We ran r2SCAN+rVV10 with HSE06 band edges on R-3m Bi2Te3(0001) on Pm-3m CsBr(110) and found that its valence offset (film less substrate) is 1.10 eV and its conduction offset (film less substrate) is -4.20 eV. We ran r2SCAN+rVV10 with HSE06 band edges on the cubic SrZrO₃(110)/RbBr(110) interface, coincidence cell 3 and found that its valence offset (film less substrate) is 0.124 eV and its conduction offset (film less substrate) is -0.387 eV. We ran r2SCAN+rVV10 on Fd-3m Ge(110) on F-43m GaAs(110) and found that its valence offset (film less substrate) is 0.57 eV. Measurements on the interface of GaAs with Ge find a valence band offset of 0.52 eV (Ge's edge is the higher). We ran r2SCAN+rVV10 with HSE06 band edges on the LiTaO₃(112̄0)/ZrSe₃(001) interface and found that its valence offset (film less substrate) is -2.12 eV and its conduction offset (film less substrate) is 2.18 eV. We ran r2SCAN+rVV10 with dielectric-dependent hybrid r2SCAN band edges on the ZnSnP₂(110)/AlAs(110) interface (remark: not checked against measurements) and found that its valence offset (film less substrate) is 0.31 eV and its conduction offset (film less substrate) is -0.14 eV. When the LaCuOS(102)/BeTe(110) interface is calculated with r2SCAN+rVV10 with HSE06 band edges, the valence offset (film less substrate) is -0.35 eV and the conduction offset (film less substrate) is 0.12 eV. When Cc Ga2Se3(010) on Pm-3m TlCl(110) is calculated with r2SCAN+rVV10 with HSE06 band edges, the valence offset (film less substrate) is 1.12 eV and the conduction offset (film less substrate) is 0.91 eV. We ran r2SCAN+rVV10 with HSE06 band edges on the t-ZrO₂(001)/ferroelectric orthorhombic HfO₂(100) interface and found that its valence offset (film less substrate) is -0.219 eV and its conduction offset (film less substrate) is -0.567 eV.